With r2SCAN, we obtain for orthorhombic Zr3Pd [Cmcm] a bulk modulus of 108 GPa.